DFT results

Calculations on WMo$_3$Te$_2$Se$_2$S$_4$ in P3m1 (at a temperature of 600 K) with r²SCAN+rVV10 (remark: metallic, and in good metals electrons carry most of the heat; the lattice part leaves out scattering by electrons, so may be too high) yield a lattice thermal conductivity κ$_L$ of an individual 100 nm crystallite along the a axis of 17 W/(m·K), a lattice thermal conductivity κ$_L$ of an individual 100 nm crystallite along the b axis of 17 W/(m·K) and a κ$_L$ along c in a single 100 nm grain of 0.22 W/(m·K).
Calculations on Cs5Nb2S4Br9 in Immm (at 300 K) with r²SCAN+rVV10 yield a lattice thermal conductivity κ$_L$ of an individual 100 nm crystallite along the a axis of 0.53 W/(m·K), a lattice thermal conductivity κ$_L$ of an individual 100 nm crystallite along the b axis of 0.40 W/(m·K) and a κ$_L$ along c in a single 100 nm grain of 0.39 W/(m·K).
Calculations on NiCr2O4 in Ima2 (at 300 K) with r²SCAN+U yield a lattice thermal conductivity κ$_L$ of an individual 100 nm crystallite along the a axis of 9.3 W/(m·K), a lattice thermal conductivity κ$_L$ of an individual 100 nm crystallite along the b axis of 7.8 W/(m·K) and a κ$_L$ along c in a single 100 nm grain of 10 W/(m·K).
Calculations on CuScZrSe$_4$ in Imma (at a temperature of 300 K) with r2SCAN meta-GGA yield a lattice thermal conductivity κ$_L$ of an individual 100 nm crystallite along the a axis of 2.4 W/(m·K), a lattice thermal conductivity κ$_L$ of an individual 100 nm crystallite along the b axis of 2.2 W/(m·K) and a κ$_L$ along c in a single 100 nm grain of 2.0 W/(m·K).
Calculations on marcasite-type RuP$_2$ (at a temperature of 600 K) with r2SCAN meta-GGA yield a lattice thermal conductivity κ$_L$ of an individual 100 nm crystallite along the a axis of 12 W/(m·K), a lattice thermal conductivity κ$_L$ of an individual 100 nm crystallite along the b axis of 13 W/(m·K) and a κ$_L$ along c in a single 100 nm grain of 14 W/(m·K).
With r²SCAN+U, we obtain for FeAs3O9 in Cc (at 300 K) a lattice thermal conductivity κ$_L$ of an individual 100 nm crystallite along the a axis of 1.9 W/(m·K), a lattice thermal conductivity κ$_L$ of an individual 100 nm crystallite along the b axis of 1.7 W/(m·K) and a κ$_L$ along c in a single 100 nm grain of 1.6 W/(m·K).
With r2SCAN meta-GGA, we obtain for Mn1 O6 Pa1 Pt1 in C2/c, monoclinic (absolute temperature 600 K) a lattice thermal conductivity κ$_L$ of an individual 100 nm crystallite along the a axis of 2.8 W/(m·K), a lattice thermal conductivity κ$_L$ of an individual 100 nm crystallite along the b axis of 2.0 W/(m·K) and a κ$_L$ along c in a single 100 nm grain of 2.2 W/(m·K).
Calculations on Ba$_3$Sn$_2$S$_7$ in P2$_1$/c (at a temperature of 300 K) with r²SCAN+rVV10 yield a lattice thermal conductivity κ$_L$ of an individual 100 nm crystallite along the a axis of 0.43 W/(m·K), a lattice thermal conductivity κ$_L$ of an individual 100 nm crystallite along the b axis of 0.44 W/(m·K) and a κ$_L$ along c in a single 100 nm grain of 0.46 W/(m·K).
Calculations on ZnMnGa4Se8 in C2 (at 600 K) with r²SCAN+rVV10 yield a lattice thermal conductivity κ$_L$ of an individual 100 nm crystallite along the a axis of 1.8 W/(m·K), a lattice thermal conductivity κ$_L$ of an individual 100 nm crystallite along the b axis of 2.4 W/(m·K) and a κ$_L$ along c in a single 100 nm grain of 1.7 W/(m·K).
With r²SCAN+rVV10, we obtain for Pb$_2$BiAuTe$_2$S$_3$ in Pmmn (at a temperature of 300 K) (remark: metallic, and in good metals electrons carry most of the heat; the lattice part leaves out scattering by electrons, so may be too high) a lattice thermal conductivity κ$_L$ of an individual 100 nm crystallite along the a axis of 1.8 W/(m·K), a lattice thermal conductivity κ$_L$ of an individual 100 nm crystallite along the b axis of 1.1 W/(m·K) and a κ$_L$ along c in a single 100 nm grain of 0.32 W/(m·K).
With r²SCAN+U, we obtain for Mg$_{14}$ZnNiO$_{16}$ in P4/mmm (at a temperature of 600 K) a lattice thermal conductivity κ$_L$ of an individual 100 nm crystallite along the a axis of 7.4 W/(m·K), a lattice thermal conductivity κ$_L$ of an individual 100 nm crystallite along the b axis of 7.4 W/(m·K) and a κ$_L$ along c in a single 100 nm grain of 7.9 W/(m·K).
With r²SCAN+rVV10, we obtain for YBiSe$_3$ in R3m (at a temperature of 300 K) a lattice thermal conductivity κ$_L$ of an individual 100 nm crystallite along the a axis of 2.7 W/(m·K), a lattice thermal conductivity κ$_L$ of an individual 100 nm crystallite along the b axis of 2.7 W/(m·K) and a κ$_L$ along c in a single 100 nm grain of 0.45 W/(m·K).